First-principles data

DFT (r2SCAN) run on CsCl-type LuCd (Pm-3m) finished: formation energy = -0.32 eV/atom
r2SCAN+rVV10 run on YAlZrHfOx glass (Y:Al:Zr:Hf = 70:11:10:9) (remark: a learned potential made the glass) finished: harmonic heat capacity (500 K) = 0.506 J/(g K), harmonic heat capacity (600 K) = 0.521 J/(g K)
r2SCAN+rVV10 run on CsCl-type TiTc(111) on a tetragonal Ba4As2O(001) substrate finished: shortest distance across = 2.50 Å, interface dipole = 1.99 eV
DFT (r2SCAN) run on tetragonal Mn3Ge5 (P-4n2, tetragonal) finished: magnetic moment = 0.01 μB/atom
SevenNet-0 (machine-learned potential) run on hexagonal Sc4N2SbTe (P-6m2, hexagonal) finished: bulk modulus = 107 GPa
HSE06 with independent particles, at long wavelengths run on MnSeO4 (Cmcm) finished: long-wave birefringence by independent particles on HSE06's bands = 0.017, long-wave refractive index by independent particles on HSE06's bands = 1.74
r2SCAN+rVV10 with HSE06 band edges run on Ag2InAlTe4 (I-4), In vacancy, in the growth that favours it most finished: formation energy with Fermi level at valence band top (charge +3) = 2.48 eV, formation energy with Fermi level at valence band top (charge +2) = 2.26 eV, formation energy with Fermi level at valence band top (charge +1) = 2.47 eV, formation energy with Fermi level at valence band top (charge 0) = 2.00 eV, formation energy with Fermi level at valence band top (charge -2) = 3.23 eV, formation energy with Fermi level at valence band top (charge -3) = 4.07 eV
DFT (r2SCAN) run on K3PtIn3O8 (R-3m) finished: electron density of states mass = 2.0 m_e, effective density of conduction states at 300 K = 6.9e+19 per cm³, distance to the next conduction band = 0.77 eV, hole mass = 2.5 m_e, hole density of states mass = 4.2 m_e, effective density of valence states at 300 K = 2.1e+20 per cm³
hybrid DFT (HSE06) run on tetragonal PtIr (I4_1/amd, tetragonal) (remark: doubtful: it includes the strain energy of another functional's geometry) finished: formation energy = 0.06 eV/atom
DFT (r2SCAN) run on Au3AlSn2 (Pm) finished: mean Bader basin volume (Au) = 24.1 Å³, mean Bader basin volume (Al) = 7.9 Å³, mean Bader basin volume (Sn) = 21.0 Å³
rigid-ion Morse (force field) run on orthorhombic TiSr4GeO8 (Cmmm, orthorhombic) finished: bulk modulus = 124 GPa
HISS run on cubic Cu3CrSe4 (P-43m, cubic) finished: magnetic moment = 0.12 μB/atom
DFT (r2SCAN) run on tetragonal Cu2PdSc2 (I4/mmm, tetragonal) finished: bulk modulus = 116 GPa
r2SCAN+rVV10 run on trigonal Ni2In3(01-11) on a cubic TiN(100) substrate finished: work of separation = 1.66 J/m², shortest distance across = 1.93 Å, contact potential = 1.44 eV
DFT (r2SCAN) run on B11 AuTi finished: superconducting temperature at other mu star (0.10) = 0.00 K, superconducting temperature at other mu star (0.16) = 0.00 K
DFT (r2SCAN) run on tetragonal RuNdGe (P4/nmm, tetragonal) finished: quadrupole coupling size (Ge) = 4.08 MHz, highest NQR line (Ge) = 0.680 MHz
DFT (r2SCAN) run on Dion–Jacobson Nb3Ba2CsO10 finished: percent change of axes for 1 percent of volume (a) = 0.11, percent change of axes for 1 percent of volume (c) = 0.77
DFT (r2SCAN) run on TiV6Fe2 (C2/m) finished: plasma frequency = 3.60 eV, rms Fermi velocity = 2.90 ×10⁵ m/s, resistivity times mean free path = 12.0 ×10⁻¹⁶ Ω m², lowest plasma frequency = 2.87 eV, highest plasma frequency = 4.40 eV, resistivity times mean free path along best axis = 8.15 ×10⁻¹⁶ Ω m²
DFT (r2SCAN) run on Pt9Zn2Sb (P4/mmm) finished: states at Fermi level with spin-orbit coupling = 0.61 per eV per atom
r2SCAN+rVV10 run on monoclinic Ba6P2NBr3 (C2/m, monoclinic) finished: formation energy = -1.71 eV/atom
DFT (r2SCAN) run on Mg15Cu (P-6m2) finished: shear modulus = 23.2 GPa, Young's modulus = 58.9 GPa, Poisson ratio = 0.27, density = 2.07 g/cm³, hydrostatic bulk modulus = 42.2 GPa, universal anisotropy index = 0.07
DFT (r2SCAN) run on orthorhombic La7PN5 (Cmcm, orthorhombic) finished: resistivity times mean free path along worst axis = 130 ×10⁻¹⁶ Ω m²
DFT (r2SCAN) run on monoclinic TlEuC2O6 (C2/c, monoclinic) finished: electrons per atom (filled shells, Tl 6s) = 1.9, band centre from the valence band top (filled shells, Tl 6s) = -2.49 eV, electrons per atom (filled shells, Tl 6p) = 0.4, band centre from the valence band top (filled shells, Tl 6p) = -3.39 eV, electrons per atom (filled shells, Eu 5d) = 1.1, band centre from the valence band top (filled shells, Eu 5d) = -4.40 eV
hybrid DFT (HSE06) run on tetragonal IrRbCs2O4 (I-4m2, tetragonal) finished: sizes of the largest moments within atomic spheres (Ir) = 0.69 μB, sizes of the largest moments within atomic spheres (O) = 0.22 μB
DFT (r2SCAN) run on Ba2BiAlSe5 (Pnma) finished: volume = 30.9 Å³/atom
DFT (r2SCAN) run on hexagonal Nb3C (P6_322, hexagonal) finished: volume = 15.4 Å³/atom
DFT (r2SCAN) run on hexagonal CeBaN2 (P6_3/mmc, hexagonal), absolute temperature 300 K finished: lattice thermal conductivity = 3.0 W/(m K), isotopically pure lattice thermal conductivity = 3.0 W/(m K), lattice thermal conductivity in 100 nm grains = 2.5 W/(m K), lattice thermal diffusivity = 1.5 mm²/s, isochoric heat capacity = 2.04 MJ/(m³ K), heat capacity weighted anharmonic linewidth percent of frequency = 5.5
DFT (r2SCAN) run on tetragonal Nb3Si, absolute temperature 300 K finished: frequency below which heat is carried in 100 nm grains (50%) = 88 cm-1, frequency below which heat is carried in 100 nm grains (90%) = 153 cm-1
r2SCAN shifted to the HSE06 gap run on K3La3PuO8 (R-3m) finished: onset of direct absorption at 1 per μm = 3.41 eV, calculated onset above band gap = 0.26 eV, onset of direct absorption at 10 per μm = 5.45 eV, direct absorption at 589 nm = 0.00 per μm, efficiency of an ideal solar cell 0.5 μm thick by direct absorption = 1.0 %
r2SCAN with HSE06 band edges run on Na2Ca3Si6O16 (P-1), La on Ca's site, site 2i at 0.4 0.65 0.98, in the growth that favours it most (remark: further charges may be stable) finished: formation energy with Fermi level in mid gap = -0.84 eV
DFT-PBEsol run on tetragonal ZnNa2SiSe4 (I-4, tetragonal) finished: formation energy = -0.78 eV/atom
HSE03 run on ThFe2Ge2 (I4/mmm), (101) surface, 7.5 Å film finished: calculated band gap = 0.00 eV